DFT results

r2SCAN+U predicts that RbTl2UI6 (space group R3, no. 146) has an electron DOS effective mass of 3.5 m0, an effective conduction band density of states (300 K) of 1.6e+20 cm⁻³, a gap to the next-higher conduction band in the same spin channel of 0.00 eV, a spin splitting between the conduction band edges of 0.38 eV, a density of states effective mass of holes of 9.1 m0 and an effective density of states in the valence band at 300 K of 6.9e+20 cm⁻³.
r2SCAN gives Ni2GaSi (space group P4/mmm, no. 123) an electronic density of states near the Fermi level (within about 0.2 eV) of 0.236 states/eV per atom, an average band velocity magnitude at EF of 8.094 10⁵ m/s, a directionally averaged bare plasma frequency of 6.218 eV, an ωp (basal plane) of 6.696 eV, a Drude plasma energy ħω_p along the c axis of 5.132 eV and a direction-averaged ρλ of 11.02 10⁻¹⁶ Ω m².
r2SCAN predicts that SnPb4SeTe4 (space group C2/m) (-1% uniaxial strain along [001]) has a ΔE vs. the undeformed cell of 0.452 meV per atom and a uniaxial stress (tension positive) of -0.428 GPa.
r2SCAN+rVV10 predicts that a film of orthorhombic RbO(011) on tetragonal ZnF2(100) has an ideal work of separation (W_sep) of 0.36 J/m2, a shortest nearest-neighbor distance across the interface of 2.77 Å and an interfacial dipole of -2.71 eV.
r2SCAN and r2SCAN+rVV10 gives BaMgSbF (space group P4/nmm) a high-frequency dielectric constant of 6.31, an ionic permittivity of 7.33, a refractive index of 2.51, a n_max − n_min of 0.385, an electronic zero-frequency reflectivity R(0) of 0.185 and an electronic polarizability volume of 15.6 Å³ per formula unit.
r2SCAN+rVV10 predicts that ordered AgGe0.5Si0.5Te2 (space group Fmm2, no. 42) has a conduction-band effective mass of 0.23 m0.
r2SCAN predicts that Sc2FeRu5B2 (space group P4/mbm, no. 127) (remark: metallic, and in good metals electrons carry most of the heat) has a K/G of 2.12, a longitudinal speed of sound of 6.52 km s⁻¹, a transverse sound velocity of 3.50 km s⁻¹, a mean sound velocity vm of 3.91 km s⁻¹, a Debye temperature of 497 K and a theoretical minimum κL of 1.4 W/m·K.
r2SCAN+U predicts that Y2NiPdO6 (space group C2/m, no. 12) has a me* at 9° from the (100) plane normal of 2.2 m0, an electron effective mass along the b axis of 7.7 m0 and an electron effective mass at 9° from the c axis of 8.0 m0.
r2SCAN with HSE06 band edges predicts that As-site C in ordered GaAs0.75P0.25 (space group P-43m, no. 215) (growth conditions most conducive to defect formation) has a defect formation energy at the valence band maximum (q = 0) of 2.10 eV and a defect formation energy at the valence band maximum (q = -1) of 2.14 eV.
r2SCAN+U+rVV10 gives Co2MnO6 (space group Cmce, no. 64) a Co 3d electron count per atom (filled states) of 6.9, an occupied Co 3d band centre relative to the VBM of -3.64 eV, a Mn 3d electron count per atom (filled states) of 4.8, an occupied Mn 3d band centre relative to the VBM of -3.86 eV, an O 2p electron count per atom (filled states) of 4.8 and an occupied O 2p band centre relative to the VBM of -3.04 eV.
an independent-particle absorption spectrum (r2SCAN+rVV10, shifted to HSE06's gap) gives KPrS2 (space group R-3m) (remark: 4f levels left out) a calculated absorption onset relative to the band gap of 0.49 eV, an optical anisotropy Δn (589 nm) of 0.148 and an index of refraction at 589 nm of 2.28.
r2SCAN predicts that SrY3Zn4 (space group P4/mmm, no. 123) has a bulk resistivity times mean free path along the axis where the product is largest of 18.7 ×10⁻¹⁶ Ω m².
r2SCAN+rVV10 predicts that Sm(NH2SO3)3·2H2O (space group P-1, no. 2) has an elastic modulus c11 of 69.6 GPa, an elastic modulus c12 of 9.6 GPa, an elastic modulus c13 of 22.1 GPa, an elastic modulus c22 of 42.7 GPa, an elastic modulus c23 of 23.6 GPa and an elastic modulus c33 of 76.2 GPa.
In experiments on Cu2MgSiS4 (Pmn21), the band gap is 3.2 eV (orthorhombic). r2SCAN0 predicts that wurtzite-stannite Cu2MgSiS4 has a calculated minimum direct band gap of 4.12 eV.
r2SCAN+SOC gives Ca3Mn2O7 (space group I4/mmm) a MAE/V of 0.046 MJ/m³ and a magnetocrystalline anisotropy energy of 0.019 meV per magnetic atom.
HSE06 gives CsMn(HSO4)(SO4)·2H2O (space group P1, no. 1) a maximum absolute local magnetic moment on Mn (atomic-sphere integration) of 4.26 μB.
PBEsol gives Y6Ga2N (space group Fm-3m, no. 225) an E_form of -0.68 eV/atom.
r2SCAN+rVV10 predicts that Ta2O4(CO3) (space group C2/c, no. 15) has a cell volume per atom of 11.1 Å^3/atom.
r2SCAN predicts that SrLa3Cu4O10 (space group Pm, no. 6) has an E_form of -2.26 eV/atom.
Experiment gives SbF3 (Ama2) a cohesive energy of 3.66 eV per atom (heats of formation). Experiment gives SbF3 (orthorhombic, Ama2) a density of 4.379 g/cm³ (294 K) and a formation enthalpy of -915.5 kJ/mol (298 K). r2SCAN+rVV10 gives SbF3 (Swarts reagent) (space group Pnma, no. 62) a hull distance of 5 meV per atom, an atomisation energy per atom of 3.87 eV/atom, a mass density of 4.87 g/cc and a ΔEf with SOC of -2.493 eV/atom.
r2SCAN predicts that Pd3Pb3Bi4 (space group Cmcm, no. 63) has a net magnetic moment μ of 0.00 μB/atom.
PBEsol predicts that Li2TlAsCl6 (space group R-3, no. 148) has a lowest q = 0 optical phonon frequency ν_opt (minus sign if imaginary) of 36.30 cm⁻¹, a one-third of the trace of the high-frequency dielectric tensor of 3.813, a long-wavelength index of refraction (isotropic average) of 1.953 and a double refraction (ne − no) of -0.011.
HSE06 gives MgV2O2F6 (space group P1) a maximum absolute local magnetic moment on V (atomic-sphere integration) of 0.76 μB and a maximum absolute local magnetic moment on O (atomic-sphere integration) of 0.10 μB.
r2SCAN predicts that CaCeHfPN5 (space group Fmmm) has a net magnetic moment μ of 0.00 μB/atom.
r2SCAN gives TaRuSi (space group P-62m, no. 189) (spin-unpolarized) a mass density of 11.78 g/cc, an atomisation energy per atom of 6.99 eV/atom and a density of states at the Fermi level of 0.718 per eV per atom.
r2SCAN+rVV10 gives MnZrSe3 (space group P21/m) an rms vibrational amplitude of Se in the a direction at 298 K of 0.095 Å, a root-mean-square displacement of selenium atoms along b at 298 K of 0.096 Å and a Se c-axis RMS displacement at 298 K of 0.098 Å.
r2SCAN predicts that La3Pt2Ga3 (space group P-62m, no. 189) has an imaginary part of the interband dielectric function at 0.5 eV of 74, an imaginary part of the interband dielectric function at 0.75 eV of 57, an imaginary part of the interband dielectric function at 1 eV of 44, an imaginary part of the interband dielectric function at 1.25 eV of 39, an imaginary part of the interband dielectric function at 1.5 eV of 32 and an imaginary part of the interband dielectric function at 2 eV of 15.
r2SCAN gives CaGeSiO5 (space group C2/c, no. 15) (at T = 300 K) a lattice thermal conductivity along the a axis within a single 100 nm grain of 4.6 W/m·K, a phonon thermal conductivity in the b direction inside one 100 nm grain of 5.1 W/m·K and a lattice thermal conductivity along the c axis within a single 100 nm grain of 4.6 W/m·K.
r2SCAN gives Sb6O7(SO4)2 (space group Ccc2, no. 37) a high-frequency dielectric constant of 4.00, an ionic permittivity of 19.8, a refractive index of 2.00, a n_max − n_min of 0.091, an electronic zero-frequency reflectivity R(0) of 0.111 and an electronic polarizability volume of 40.7 Å³ per formula unit.
r2SCAN predicts that MgPd3Au12 (space group P4/mmm, no. 123) has an electric field gradient Vzz at Mg of -0.14 ×10²¹ V/m², a (Vxx − Vyy)/Vzz at the Mg site of 0.00, an abs(CQ) for Mg of 0.689 MHz and a highest-frequency Mg NQR line of 0.207 MHz.
r2SCAN+rVV10 gives a film of chalcopyrite AgInTe2(110) on rhombohedral Bi2Te3(0001) an ideal work of separation (W_sep) of 0.18 J/m2 and a shortest nearest-neighbor distance across the interface of 3.36 Å.
HSE06 gives As-site Mo in AgZnAsO4 (space group I-4, no. 82) (remark: further charges may be stable) a (+1/0) charge transition level above the VBM of 2.72 eV and a (+1/0) charge transition level below the CBM of 0.08 eV.